First-principles data

* Ga7N3As4 (space group R3): optB88-vdW electron band mass 0.03 m₀
* BaCu₂V₂O₈ (barium copper vanadium oxide) (space group P1̄): r²SCAN electron band mass 7.00 m₀